First-principles data

formula & space group & functional & result \\
\hline
tetragonal La$_{5}$InTe$_{8}$ & I$\bar{4}$, #82 & r2SCAN with spin–orbit coupling & valence spin splitting 0.00 meV; valence spin splitting coefficient α 0.17 eV Å; conduction spin splitting 0.00 meV \\
triclinic Ga$_{11}$O$_{15}$N & P1, #1 & r2SCAN with spin–orbit coupling & valence spin splitting 0.00 meV; conduction spin splitting 0.00 meV \\
monoclinic La$_{5}$O$_{4}$(SeO$_{3}$)$_{2}$Cl$_{3}$ & C2/m, #12 & r2SCAN with spin–orbit coupling & valence spin splitting 0.00 meV; valence spin splitting coefficient α 0.00 eV Å; conduction spin splitting 0.00 meV; conduction spin splitting coefficient α 0.00 eV Å \\
C3H5NO2SZn & P212121 & r2SCAN with spin–orbit coupling & valence spin splitting 0.00 meV; conduction spin splitting 2 meV \\
CsLiHgBr4 & P21/m & r2SCAN with spin–orbit coupling & valence spin splitting 0.00 meV; valence spin splitting coefficient α 0.00 eV Å; conduction spin splitting 0.00 meV; conduction spin splitting coefficient α 0.00 eV Å \\
tetragonal CaMgGe & P4/nmm, #129 & r2SCAN with spin–orbit coupling & valence spin splitting 0.00 meV; valence spin splitting coefficient α 0.00 eV Å; conduction spin splitting 0.00 meV; conduction spin splitting coefficient α 0.00 eV Å \\
rhombohedral Cs$_{2}$TlAl$_{3}$F$_{12}$ & R$\bar{3}$m, #166 & r2SCAN with spin–orbit coupling & valence spin splitting 0.00 meV; valence spin splitting coefficient α 0.00 eV Å; conduction spin splitting 0.00 meV; conduction spin splitting coefficient α 0.00 eV Å \\
tetragonal Ag$_{6}$MgS$_{4}$ & P4$_{2}$/nmc, #137 & r2SCAN with spin–orbit coupling & valence spin splitting 0.00 meV; valence spin splitting coefficient α 0.00 eV Å; conduction spin splitting 0.00 meV; conduction spin splitting coefficient α 0.00 eV Å \\
monoclinic Sc$_{4}$OsCl$_{4}$ & C2/c, #15 & r2SCAN with spin–orbit coupling & valence spin splitting 0.00 meV; valence spin splitting coefficient α 0.00 eV Å; conduction spin splitting 0.00 meV; conduction spin splitting coefficient α 0.00 eV Å \\
Cs3ClF2 & P-3m1 & r2SCAN with spin–orbit coupling & valence spin splitting 0.00 meV; valence spin splitting coefficient α 0.00 eV Å; conduction spin splitting 0.00 meV; conduction spin splitting coefficient α 0.00 eV Å \\
orthorhombic Y$_{3}$GaS$_{6}$ & Cmc2$_{1}$, #36 & r2SCAN with spin–orbit coupling & valence spin splitting 1 meV; conduction spin splitting 0.00 meV \\
C5H4BrClCuN & P21/c & r2SCAN with spin–orbit coupling & valence spin splitting 0.00 meV; valence spin splitting coefficient α 0.00 eV Å; conduction spin splitting 0.00 meV; conduction spin splitting coefficient α 0.00 eV Å \\
TlHgAuS2 & P2/c & r2SCAN with spin–orbit coupling & valence spin splitting 0.00 meV; valence spin splitting coefficient α 0.00 eV Å; conduction spin splitting 0.00 meV; conduction spin splitting coefficient α 0.00 eV Å \\
AgScSe2 & P-3m1 & r2SCAN with spin–orbit coupling & valence spin splitting 0.00 meV; valence spin splitting coefficient α 0.00 eV Å; conduction spin splitting 0.00 meV; conduction spin splitting coefficient α 0.00 eV Å \\
trigonal Cu$_{6}$Br$_{5}$Cl & P3m1, #156 & r2SCAN with spin–orbit coupling & valence spin splitting 10 meV; conduction spin splitting 0.00 meV; conduction spin splitting coefficient α 0.05 eV Å \\
meyerhofferite (CaB$_{3}$O$_{3}$(OH)$_{5}$·H$_{2}$O) & - & r2SCAN with spin–orbit coupling & valence spin splitting 0.00 meV; valence spin splitting coefficient α 0.00 eV Å; conduction spin splitting 0.00 meV; conduction spin splitting coefficient α 0.00 eV Å \\